Computed values

| formula | symmetry | method | result | measured |
|---|---|---|---|---|
| Mg2Sn3O8 | P63mc | DFT-r2SCAN | formation energy relative to the convex hull 67 meV per atom; cohesive energy (E_coh) 4.91 eV per atom; crystal density 5.61 g cm⁻³; spin-orbit-corrected formation energy per atom -2.143 eV per atom | - |
| Mn2Mo3O8 | P63mc | r²SCAN+U | formation energy relative to the convex hull 72 meV per atom; crystal density 5.82 g cm⁻³ | density 5.75 g/cm³ (pycnometry) |
| BaMnVF7 | C2/c | r²SCAN+U | formation energy relative to the convex hull 50 meV per atom; crystal density 4.68 g cm⁻³ | - |
| TlAgSnF6 | P312 | DFT-r2SCAN | formation energy relative to the convex hull 22 meV per atom; cohesive energy (E_coh) 3.74 eV per atom; crystal density 5.24 g cm⁻³; spin-orbit-corrected formation energy per atom -2.217 eV per atom | - |
| ScZrTaO6 | P42nm | DFT-r2SCAN | formation energy relative to the convex hull 37 meV per atom; cohesive energy (E_coh) 7.39 eV per atom; crystal density 6.26 g cm⁻³; spin-orbit-corrected formation energy per atom -3.530 eV per atom | - |
| Zn2Co3O8 | P63mc | r²SCAN+U | formation energy relative to the convex hull 112 meV per atom; crystal density 5.69 g cm⁻³ | - |
| CsK2ReO4 | I-4 | DFT-r2SCAN | formation energy relative to the convex hull 28 meV per atom; cohesive energy (E_coh) 4.47 eV per atom; crystal density 4.60 g cm⁻³; spin-orbit-corrected formation energy per atom -1.801 eV per atom | - |
| BGGS | P1 | DFT-r2SCAN | formation energy relative to the convex hull 0.0 meV per atom; cohesive energy (E_coh) 4.04 eV per atom; crystal density 3.80 g cm⁻³ | BaGa2GeS6 (trigonal, R3): density 3.902 g/cm³ (calculated from lattice parameters, X-ray) |
| C19H11NO2RuS | P-1 | r²SCAN+rVV10 | formation energy relative to the convex hull 221 meV per atom; cohesive energy (E_coh) 5.57 eV per atom; crystal density 1.83 g cm⁻³ | - |
| PbSnWO6 | P-31c | DFT-r2SCAN | formation energy relative to the convex hull 108 meV per atom; cohesive energy (E_coh) 5.36 eV per atom; crystal density 7.68 g cm⁻³; spin-orbit-corrected formation energy per atom -1.856 eV per atom | - |
| RhPCl2 | P3m1 | r²SCAN+rVV10 | formation energy relative to the convex hull 0.0 meV per atom; cohesive energy (E_coh) 3.98 eV per atom; crystal density 4.32 g cm⁻³ | - |
| NpO2Br | P21/m | r²SCAN+rVV10 | formation energy relative to the convex hull 60 meV per atom; cohesive energy (E_coh) 5.74 eV per atom; crystal density 7.13 g cm⁻³; spin-orbit-corrected formation energy per atom -2.758 eV per atom | - |
| ZrBr2Cl6 | C2/c | r²SCAN+rVV10 | formation energy relative to the convex hull 38 meV per atom; cohesive energy (E_coh) 3.09 eV per atom; crystal density 2.90 g cm⁻³ | - |
| KNaSe | Pnma | r²SCAN+rVV10 | formation energy relative to the convex hull 0.0 meV per atom; cohesive energy (E_coh) 2.90 eV per atom; crystal density 2.85 g cm⁻³ | - |
| C4H9B5La2O15 | Cc | r²SCAN+rVV10 | formation energy relative to the convex hull 41 meV per atom; cohesive energy (E_coh) 5.76 eV per atom; crystal density 3.04 g cm⁻³ | - |
| Cs3Pb2MgF9 | P-3m1 | DFT-r2SCAN | formation energy relative to the convex hull 3 meV per atom; cohesive energy (E_coh) 4.13 eV per atom; crystal density 5.81 g cm⁻³; spin-orbit-corrected formation energy per atom -2.930 eV per atom | - |
| CsK3ZnSb2 | P63/mmc | r²SCAN+rVV10 | formation energy relative to the convex hull 3 meV per atom; cohesive energy (E_coh) 2.11 eV per atom; crystal density 3.29 g cm⁻³; spin-orbit-corrected formation energy per atom -0.568 eV per atom | - |
| RbYCuCl5 | C2/c | r²SCAN+rVV10 | formation energy relative to the convex hull 55 meV per atom; cohesive energy (E_coh) 4.06 eV per atom; crystal density 3.05 g cm⁻³ | - |
| FrBaSbS4 | P21/m | r²SCAN+rVV10 | formation energy relative to the convex hull 0.0 meV per atom; crystal density 4.34 g cm⁻³; spin-orbit-corrected formation energy per atom -1.253 eV per atom | - |
| C12H14N2O4S | Pc | r²SCAN+rVV10 | formation energy relative to the convex hull 179 meV per atom; cohesive energy (E_coh) 4.83 eV per atom; crystal density 1.51 g cm⁻³ | - |
| C7H12O6 | P21 | r²SCAN+rVV10 | formation energy relative to the convex hull 201 meV per atom; cohesive energy (E_coh) 4.53 eV per atom; crystal density 1.58 g cm⁻³ | - |
| Na3Cr3TiS8 | R-3m | DFT-r2SCAN | formation energy relative to the convex hull 7 meV per atom; cohesive energy (E_coh) 4.11 eV per atom; crystal density 3.11 g cm⁻³ | - |
| Tl3La2UTe6 | C2/m | r²SCAN+rVV10 | formation energy relative to the convex hull 1 meV per atom; cohesive energy (E_coh) 4.21 eV per atom; crystal density 7.12 g cm⁻³; spin-orbit-corrected formation energy per atom -1.112 eV per atom | - |
| C24H34O6 | C2 | r²SCAN+rVV10 | formation energy relative to the convex hull 192 meV per atom; cohesive energy (E_coh) 4.62 eV per atom; crystal density 1.27 g cm⁻³ | - |
| Sc2WO6 | P321 | DFT-r2SCAN | formation energy relative to the convex hull 0.0 meV per atom; cohesive energy (E_coh) 6.88 eV per atom; crystal density 5.84 g cm⁻³; spin-orbit-corrected formation energy per atom -3.202 eV per atom | - |
| HgMnBr5 | P-1 | r²SCAN+U+rVV10 | formation energy relative to the convex hull 82 meV per atom; crystal density 5.34 g cm⁻³; spin-orbit-corrected formation energy per atom -0.687 eV per atom | - |
| RbAg2AuS2 | C2/m | r²SCAN+rVV10 | formation energy relative to the convex hull 20 meV per atom; cohesive energy (E_coh) 3.33 eV per atom; crystal density 5.88 g cm⁻³; spin-orbit-corrected formation energy per atom -0.474 eV per atom | - |
| Bi3S4Cl | C2/m | r²SCAN+rVV10 | formation energy relative to the convex hull 11 meV per atom; cohesive energy (E_coh) 3.24 eV per atom; crystal density 6.70 g cm⁻³; spin-orbit-corrected formation energy per atom -0.460 eV per atom | - |
| Ba5(BO3)3F | Pnma | DFT-r2SCAN | formation energy relative to the convex hull 0.0 meV per atom; cohesive energy (E_coh) 6.21 eV per atom; crystal density 5.02 g cm⁻³ | - |
| C10H8Cu3I3N2S | P-1 | r²SCAN+rVV10 | formation energy relative to the convex hull 230 meV per atom; cohesive energy (E_coh) 4.67 eV per atom; crystal density 3.36 g cm⁻³; spin-orbit-corrected formation energy per atom -0.028 eV per atom | - |
| Li3NbS4 | I-43m | DFT-r2SCAN | formation energy relative to the convex hull 0.0 meV per atom; cohesive energy (E_coh) 4.23 eV per atom; crystal density 2.92 g cm⁻³ | Li3NbS4 (rock salt): density 2.92 g/cm³ (powder, mechanochemically prepared, may contain amorphous phase, gas pycnometry) |
| RbNaHfCl6 | P-31c | r²SCAN+rVV10 | formation energy relative to the convex hull 38 meV per atom; cohesive energy (E_coh) 4.08 eV per atom; crystal density 2.98 g cm⁻³; spin-orbit-corrected formation energy per atom -2.239 eV per atom | - |